Computed values

DFT (r2SCAN) gives orthorhombic BaLaSi2 (No. 63) a shear elastic modulus of 33.2 GPa, a Young's modulus E of 79.4 GPa, a Poisson's ratio ν of 0.20, a density of 4.65 g/cm^3, a K of 41.6 GPa and an AU of 0.65.
HSE06+SOC predicts that electrons in the conduction band of hexagonal LaTeF (No. 194) has a thermoelectric power at 900 K and a carrier density of 1e+18 cm⁻³ of -484 μV/K, a thermoelectric power at 900 K and a carrier density of 1e+19 cm⁻³ of -289 μV/K and a thermoelectric power at 900 K and a carrier density of 1e+20 cm⁻³ of -124 μV/K.
DFT (r2SCAN) gives orthorhombic Ti5Nb5As6 (No. 38) a bulk resistivity times mean free path along the axis where the product is largest of 36.2 ×10⁻¹⁶ Ω m².
r2SCAN shifted to the HSE06 gap predicts that hexagonal Na6BeS4 (No. 186) has an energy at which direct absorption first reaches 1 per micrometre of 3.62 eV, a computed absorption onset relative to the band gap of 0.15 eV, an energy at which direct absorption first reaches 10 per micrometre of 4.38 eV, an α at 589 nm (direct transitions only) of 0.00 per μm and an ideal PCE at 0.5 μm absorber thickness (direct transitions only) of 1.0 %.
r2SCAN+SOC predicts that holes in SrRh2Ge2 (I4/mmm) (remark: The undoped crystal's own electrons and holes change the coefficient by 10 μV/K or more up to 10²¹ per cm³ at 300 K, up to 10²¹ at 600 K and up to 10²¹ at 900 K, and the second set's often at heavier doping and lower temperature too. Those values, of which some even have their sign reversed, hang on the overlap, and on giving electrons and holes the same relaxation time) has a thermoelectric power at room temperature and a carrier density of 1e+18 cm⁻³ of -1 μV/K, a thermoelectric power at room temperature and a carrier density of 1e+19 cm⁻³ of -1 μV/K, a thermoelectric power at room temperature and a carrier density of 1e+20 cm⁻³ of -1 μV/K and a thermoelectric power at room temperature and a carrier density of 1e+21 cm⁻³ of -2 μV/K.
r2SCAN+U predicts that cubic FrMnF3 (No. 221) has a density of states effective mass for electrons of 0.39 m_0, a CB effective density of states at room temperature of 6.2e+18 cm^-3, a CB1–CB2 separation within the CBM spin channel of 1.04 eV, an effective mass of holes of 17 m_0, a valence band DOS mass of 40 m_0 and an effective density of states at the valence band edge at room temperature of 6.3e+21 cm^-3.
r2SCAN+SOC gives cubic NbCoRuGa (No. 216) an orbital moment μL of Co for spins parallel to the c axis of 0.048 μ_B and an orbital moment μL of Co for spins parallel to the a axis of 0.044 μ_B.
hybrid DFT (HSE06) gives BaCN2 (R-3m) a computed minimum direct band gap of 5.112 eV.